First-principles data

crystal  symmetry  case  functional  result
Mg4HgIn  P4/mmm  -  r2SCAN meta-GGA  total magnetic moment per atom 0.00 μB/atom
B$_2$PSb  P$\bar{4}$m2  at 2 GPa  DFT (PBEsol)  cell length a 3.415 Å; lattice constant c 4.896 Å; ρ$_{calc}$ 5.071 g cm⁻³; mean nearest-neighbour (NN) spacing 2.055 Å; shortest Sb–X distance (X in the first shell) 2.208 Å; first-shell Sb bond distance (max.) 2.208 Å